DFT results

LaPt2CuGa (space group I-4m2) by r2SCAN => Cu NQCC (absolute value) 1.74 MHz, highest-frequency Cu NQR line 0.868 MHz, principal EFG component V_zz at the Ga site -2.03 ×10²¹ V/m², EFG asymmetry (Ga) 0.00, Ga NQCC (absolute value) 8.41 MHz, highest-frequency Ga NQR line 4.20 MHz
β-cristobalite SiO2 (space group I-42d) by PBEsol => wavenumber of the lowest-lying optical phonon at the Brillouin zone centre (negative if imaginary) 125.4 cm^-1, mean high-frequency relative permittivity 2.221, directionally averaged long-wavelength refractive index 1.490, double refraction (n_e − n_o) 0.003; vs measured: SiO2 (quartz (amethyst), P3121): size of the birefringence 0.009 (single crystal); SiO2 (quartz, P3121): refractive index 1.544 (at 589 nm, birefringent); SiO2 (α-quartz, P3121): electronic permittivity 2.4
Tb5Ge3C (space group P63/mcm) by r2SCAN => spectral reflectance R(λ) at 450 nm 41 %, spectral reflectance R(λ) at 550 nm 46 %, spectral reflectance R(λ) at 633 nm 41 %, spectral reflectance R(λ) at 650 nm 41 %
SrLaAg2P2 (space group P-3m1) by PBEsol => volume per atom 22.1 Å³ per atom
NbWTi2C4 (space group R-3m), neutral vacancy on the niobium sublattice, 32 atoms per supercell, pure elements as reference by MACE-MPA-0 (machine-learned potential) => E_f 5.71 eV
LaNi6Sn6 (space group Immm) by r2SCAN => mean net atomic charge of La from Bader analysis 1.28 e, mean net atomic charge of Ni from Bader analysis -0.29 e, mean net atomic charge of Sn from Bader analysis 0.08 e
amorphous Co76Si13Sc11 by r2SCAN (remark: a learned potential made the glass) => c_v (harmonic, 500 K) 0.452 J/g·K, c_v (harmonic, 600 K) 0.457 J/g·K
CaAl2Ge2 (space group P-3m1), electrons by HSE06 + spin-orbit coupling => maximum PF/τ at 300 K 12 ×10¹⁰ W/(m K² s), maximum PF/τ at 600 K 38 ×10¹⁰ W/(m K² s), maximum PF/τ at 900 K 70 ×10¹⁰ W/(m K² s)